formula & space group & system & functional & result \\
\hline
CuFeO(AsO4) & C2/c & - & r2SCAN meta-GGA & net magnetic moment 0.00 μB per atom \\
AsFeNb & F-43m & temperature: 300 & r2SCAN meta-GGA & lattice thermal conductivity in its best direction at 300 K by the Boltzmann equation in r2SCAN 41.97 W/(m K); lattice thermal conductivity in its worst direction at 300 K by the Boltzmann equation in r2SCAN 41.97 W/(m K); ratio of the best direction's lattice thermal conductivity to the worst's at 300 K by the Boltzmann equation in r2SCAN 1.00; mean lattice thermal conductivity with one isotope of each element at 300 K by the Boltzmann equation in r2SCAN 42.16 W/(m K); mean width of the phonons, as a share of their frequency, at 300 K by the Boltzmann equation in r2SCAN 0.4 %; share of the lattice thermal conductivity that is tunnelling between modes at 300 K by the Boltzmann equation in r2SCAN 0.0 % \\
Al$_{2}$BaH$_{2}$ & P-3m1 & - & r2SCAN meta-GGA & formation energy -0.43 eV per atom \\
Al$_{2}$Cu$_{4}$Pd & R-3m & wavelength: 800, thickness: 10 & PBEsol, from the optical spectrum & plasma energy of the free electrons 8.20 eV \\